DFT results

monoclinic HfO₂ [P2₁/c], C-H pair (C_{O}–Hᵢ) / hybrid DFT (HSE06) (remark: C_O–H_i(+7) may not be converged; C_O–H_i(+5) may not be converged) / (5+/7+) transition level above the valence band 1.35 eV / (5+/7+) transition level below the conduction band 4.34 eV
hexagonal perovskite Ba₅Ta₄O₁₅, O vacancy defect (VO), site 6i at 0.16 0.84 0.39 / hybrid DFT (HSE06) (remark: further charges may be stable) / (+/2+) double donor level above the valence band 3.71 eV / (+/2+) double donor level below the conduction band 0.82 eV / (0/+) donor level above the valence band 4.26 eV / (0/+) donor level below the conduction band 0.27 eV
ZrTiO₄ [P2/c], Fe at the Zr position (FeZr) / hybrid DFT (HSE06) (remark: further charges may be stable) / (3+/4+) transition level above the valence band 0.66 eV / (3+/4+) transition level below the conduction band 4.08 eV / (-/3+) transition level above the valence band 0.93 eV / (-/3+) transition level below the conduction band 3.81 eV / (2-/-) double acceptor level above the valence band 3.01 eV / (2-/-) double acceptor level below the conduction band 1.73 eV
wurtzite ZnSe [P63mc], In on Zn's site / DD-RSH-CAM (remark: further charges may be stable) / (-/+) transition level above the valence band 3.00 eV / (-/+) transition level below the conduction band 0.11 eV
InSiP₃ [Pnma], C at the P position (CP), site 4c at 0.13 0.25 0.1 / r2SCAN with HSE06 band edges / (-/0) acceptor level above the valence band 0.02 eV / (-/0) acceptor level below the conduction band 0.49 eV
BiSiTe3 [P-31m], Br on Te's site / DD-RSH-CAM / (-/+) transition level above the valence band 0.84 eV / (-/+) transition level below the conduction band 0.31 eV
zincblende GaP, Si-Si pair (SiGa–SiGa) / DFT (r2SCAN) / (+/2+) double donor level above the valence band 1.39 eV / (0/+) donor level above the valence band 1.73 eV
Cd₂Ge₂As₃P [C2], C at the As position (CAs), site 4c at 0.25 0.26 0.72 / DD-RSH-CAM / (-/0) acceptor level above the valence band 0.02 eV / (-/0) acceptor level below the conduction band 0.87 eV
Cu₂HfTe₃ [C2/m], N at the Te position (NTe), site 4i at 0.08 0 0.82 / hybrid DFT (HSE06) / (-/0) acceptor level above the valence band 0.02 eV / (-/0) acceptor level below the conduction band 0.53 eV
InSiTe₃ [P-31m], Sb at the Te position (SbTe) / r2SCAN+rVV10 with HSE06 band edges / (0/+) donor level above the valence band 0.20 eV / (0/+) donor level below the conduction band 0.75 eV / (-/0) acceptor level above the valence band 0.31 eV / (-/0) acceptor level below the conduction band 0.64 eV
CaGeN2 [I-42d], N vacancy / r2SCAN with HSE06 band edges (remark: The perfect crystal gains by a distortion that a defect or a carrier set off in another calculation, so it is probably unstable at 0 K, and these numbers are for the undistorted form) / (2+/3+) triple donor level above the valence band 0.41 eV / (2+/3+) triple donor level below the conduction band 3.62 eV / (+/2+) double donor level above the valence band 0.44 eV / (+/2+) double donor level below the conduction band 3.58 eV / (0/+) donor level above the valence band 2.32 eV / (0/+) donor level below the conduction band 1.71 eV
4H-SiC [P63mc], Fe on C's site, site 2a at 0 0 0.19 / DD-RSH-CAM / (2+/3+) triple donor level above the valence band 0.98 eV / (2+/3+) triple donor level below the conduction band 2.38 eV / (+/2+) double donor level above the valence band 1.60 eV / (+/2+) double donor level below the conduction band 1.76 eV / (2-/-) double acceptor level above the valence band 3.21 eV / (2-/-) double acceptor level below the conduction band 0.14 eV
amorphous O₆₀Sr₂₀Ti₂₀, Ga at the Ti position (GaTi), mean over sites / hybrid DFT (HSE06) (remark: this method failed its lab check; a learned potential made the glass) / (-/0) acceptor level above the valence band 1.20 eV / (-/0) acceptor level below the conduction band 3.61 eV
wurtz-stannite Cu₂CdSiSe₄, Dy at the Cd position (DyCd) / hybrid DFT (HSE06) (remark: further charges may be stable; 4f levels left out) / (0/+) donor level above the valence band 1.55 eV / (0/+) donor level below the conduction band 0.02 eV
Ta₂Sb₂S₇ [Imm2], H interstitial defect (Hᵢ) / DD-RSH-CAM (remark: further charges may be stable) / (-/+) transition level above the valence band 0.65 eV / (-/+) transition level below the conduction band 0.02 eV
Na₂Se₃ [Pnma], I at the Se position (ISe), site 4c at 0.02 0.25 0.65 / hybrid DFT (HSE06) (remark: further charges may be stable) / (-/+) transition level above the valence band 0.57 eV / (-/+) transition level below the conduction band 0.83 eV